potassium sodium thallium sulfide KNaTl₂S₄ [P4/mcc, tetragonal] / r²SCAN / net moment per formula unit: 0.00 μB
Na3TaSe4 [P21] / r²SCAN+rVV10 / net magnetic moment: 0.00 μB per formula unit
silver cadmium manganese fluoride AgCdMnF₆ [C2/c, monoclinic] / PBE+U (remark: another spin order may be lower) / net moment m per formula unit: 4.00 Bohr magnetons
Li4NpO5 [I4/m] / r²SCAN / total spin moment: 0.00 μB/formula unit
Ca₁₂As₅N₂ [C2/m, monoclinic] / r²SCAN+rVV10 / magnetic moment per formula unit: 2.87 μB
Y4CdS7 [Cm] / r²SCANh / net magnetic moment: 0.00 μB per formula unit
Ba₄PbZr₂PoO₁₂ [R3, rhombohedral] / r²SCANh / magnetic moment: 0.00 μB per formula unit
Cr-Fe-Bi compound CrFeBi₂ [P3̄m1, trigonal] / DFT-LDA (remark: doubtful: the run may have ended in a false, metastable or unconverged electronic or spin state) / total magnetic moment per formula unit: 0.00 μB
Co-Ir compound Co₇Ir [I4/mmm, tetragonal] / GGA-PBEsol (remark: doubtful: it relaxed to a cell whose proportions differ from the given one's by over 8%; another spin order may be lower) / M_tot: 12.97 μB per formula unit
zirconium ruthenium bismuth selenide Zr₆RuBiSe [P6̄, hexagonal] / r²SCAN / net magnetic moment: 0.00 μB per formula unit
yttrium gold ruthenium oxide YAuRu₂O₆ [P3̄, trigonal] / r²SCAN (remark: the magnetic order is undecided) / magnetic moment: 0.03 μB per formula unit
NpB6O12 [P1] / r²SCAN+rVV10 (remark: the magnetic order is undecided) / total spin moment: 0.00 μB/formula unit